Computed values

Crystal  Space group  Theory  Remark  Energy of mixing from NaAcTe2 and NaLaTe2 in the R-3m structure [meV/atom]
Na3La2AcTe6  C2/m, monoclinic  rev-vdW-DF2  doubtful: it includes the strain energy of another functional's geometry  1.726